Computed values

Q: What does r²SCAN give for Mn4Fe2Ga3 in P-3m1?
A: The total spin moment is 18.89 μB/formula unit.

Task: estimate the r²SCAN result for Hf₄MoC₃N₂ in R-3m.
Answer: magnetic moment 0.00 μB/formula unit

Task: estimate the r²SCAN result for NbMoB₃ in Cmcm.
Answer: magnetic moment per formula unit 0.00 μB

Task: estimate the r²SCAN result for HfOsGe in Ima2.
Answer: net magnetic moment 0.00 μB/formula unit

Task: estimate the r²SCAN result for WCoIr2 in Cmcm.
Answer: magnetic moment 0.00 μB per formula unit

Q: What does r²SCAN give for ZnSc₈Hf₆N₁₅ in R3m?
A: The total spin moment is 0.00 μB/formula unit.

Q: What does r²SCAN give for YBiO2Br2 in Pmma?
A: The total magnetic moment is 0.00 μB per formula unit.

Task: estimate the r2SCAN+rVV10 result for silicon(II) chloride in Cmcm.
Answer: net magnetic moment 0.00 μB/formula unit

Task: estimate the HSE06+D3 result for Ag2CdSnTe4 in I-42m.
Answer: magnetic moment 0.00 μB/formula unit

Q: What does r²SCAN give for La₂ScSn₂ in Immm?
A: The net moment is 0.00 μB/formula unit.

Task: estimate the r2SCAN+rVV10 result for MnAuZn₂ in P4/mmm (remark: another spin order may be lower).
Answer: total magnetic moment 3.15 μB/formula unit

Q: What does HLE17 give for Ti6Ga2C in Fm-3m?
A: The magnetic moment is 6.42 μB per formula unit.

Q: What does r2SCAN+rVV10 give for Cs₃TlNp₂Se₆ in C2/m?
A: The magnetic moment is 0.00 μB/formula unit.

Q: What does r²SCAN give for BaCa₆Pd₃O₁₂ in C2?
A: The net magnetic moment is 0.00 μB per formula unit.

Q: What does GGA-PBEsol give for TbMo₂Fe₁₀ in Immm (remark: 4f moments left out)?
A: The net magnetic moment per formula unit is 16.42 μB.

Task: estimate the r2SCAN+rVV10 result for Rb₂Cr₂TiSe₆ in C2/m.
Answer: total spin moment 6.00 μB per formula unit

Task: estimate the r²SCAN result for La2Rh3PtP4 in P-4m2.
Answer: total magnetic moment per formula unit 0.00 μB

Task: estimate the r²SCAN result for Zn₄MoN₄ in P2₁/c.
Answer: magnetic moment 0.00 μB/formula unit

Task: estimate the r²SCAN result for Co₂₀Al₃B₆ in Fm-3m.
Answer: net moment 23.08 μB per formula unit

Q: What does r²SCAN give for MgZn₃Te₄ in P-43m?
A: The magnetic moment is 0.00 μB/formula unit.

Task: estimate the WC result for Ti3VO8 in Cmmm (remark: other calculations of this phase find no net moment).
Answer: total spin moment per formula unit 1.00 μB

Q: What does GGA-PBE give for CsNaPb3F8 in Pm-3m?
A: The net moment is 0.00 μB per formula unit.

Q: What does r²SCAN give for Fe6Ga2N in P4/mmm?
A: The magnetic moment is 14.85 μB per formula unit.

Q: What does r2SCAN+D4 give for coccinite (mercury diiodide)?
A: The magnetic moment is 0.00 μB/formula unit.

Q: What does r²SCAN give for NdTmSiO₅ in P2₁/c (remark: 4f moments left out)?
A: The total spin moment is 0.00 μB per formula unit.

Q: What does r²SCAN give for VCrGaN in P-3m1?
A: The magnetic moment is 0.00 μB per formula unit.

Task: estimate the r²SCAN result for Ca₃AgCoFe₃O₁₂ in R3.
Answer: total spin moment per formula unit 13.37 μB

Task: estimate the HSE result for BaLaMnO₄ in I4mm.
Answer: magnetic moment 4.00 μB per formula unit

Q: What does r²SCAN give for LiAl₂TaW₂N₆ in Cmcm?
A: The net moment is 0.00 μB/formula unit.

Task: estimate the r²SCAN result for Ti₈In₄CN₃ in P-3m1.
Answer: net moment 0.00 μB/formula unit

Task: estimate the r²SCAN result for Ca₂ZrTiSi₂O₁₀ in P-1.
Answer: total spin moment per formula unit 0.00 μB

Task: estimate the r²SCAN result for Ti₅TaIn₂ in I4/mmm.
Answer: total spin moment per formula unit 0.00 μB